Simulation summary

Ca2 Li1 Mg3 (No. 166)
functional: phonons alone in r2SCAN, at 300 K
r2SCAN electron mean free path at 300 K, including any spin-orbit correction: 15.4 nm
ρ_ph(300 K) from r2SCAN with any SOC correction: 9.29 μΩ·cm

Ce1 Cu1 O1 Te1 (No. 11)
functional: r²SCAN
CBM effective mass: 1.30 mₑ

Cd1 Cs1 Ho1 Te3 (No. 63)
functional: r2SCAN+rVV10
elastic stiffness constant C11: 52.4 GPa
elastic stiffness constant C12: 13.5 GPa
elastic stiffness constant C13: 10.6 GPa
elastic stiffness constant C22: 27.5 GPa
elastic stiffness constant C23: 9.7 GPa
elastic stiffness constant C33: 66.2 GPa

FrRbVS3 (C2/m)
functional: r2SCAN+rVV10
V_zz at the V nucleus: 5.59 ×10²¹ V/m²
V quadrupolar asymmetry parameter η_Q: 0.62
magnitude of C_Q(V): 7.03 MHz
highest V NQR frequency: 1.45 MHz